C36H28N2NiO2 (#2) by r2SCAN+rVV10 → N 2p orbital occupancy per atom 3.5, mean energy of the filled nitrogen 2p states measured from the valence band edge -5.83 eV, H 1s orbital occupancy per atom 0.7, mean energy of the filled hydrogen 1s states measured from the valence band edge -6.42 eV, Ni 3d orbital occupancy per atom 8.5, mean energy of the filled nickel 3d states measured from the valence band edge -1.42 eV
YbS2 (#2) by r2SCAN → Yb 5d orbital occupancy per atom 1.7, Yb 4f orbital occupancy per atom 13.5, centroid of the occupied Yb 4f PDOS (EF = 0) -1.00 eV, S 3p orbital occupancy per atom 4.4, centroid of the occupied S 3p PDOS (EF = 0) -3.54 eV
USe2O7 (P-1) by r2SCAN+rVV10 → O 2p orbital occupancy per atom 4.6, mean energy of the filled oxygen 2p states measured from the valence band edge -2.59 eV
La2Pd4GaAl3 (P-4m2) by r2SCAN → La 5d orbital occupancy per atom 2.0, centroid of the occupied La 5d PDOS (EF = 0) -2.37 eV, La 4f orbital occupancy per atom 0.2, centroid of the occupied La 4f PDOS (EF = 0) -1.93 eV, Pd 4d orbital occupancy per atom 9.3, centroid of the occupied Pd 4d PDOS (EF = 0) -3.60 eV